DFT results

BaCuF6 [R-3m, No. 166]
functional: r²SCAN
log moment slope with log volume: 0.02
hydrostatic bulk modulus: 57.5 GPa

geikielite (MgTiO3) [R-3]
functional: vdW-DF3-opt2
isotropic shear modulus: 89.7 GPa
isotropic Young's modulus: 229 GPa
isotropic Poisson's ratio: 0.276
elastic constant C11: 326 GPa
elastic constant C12: 138 GPa
elastic constant C13: 88.8 GPa

Ca3CuGa3Ge2 [P-62m, No. 189]
functional: r²SCAN
colour CIELAB (L*): 84
colour CIELAB (a*): -3
colour CIELAB (b*): 7
colour CIELAB (C*): 7

Pmmn Cu3Sn(100) on Fm-3m Mg2Sn(111)
functional: r²SCAN+rVV10
shortest distance across: 2.64 Å
interface dipole: 1.65 eV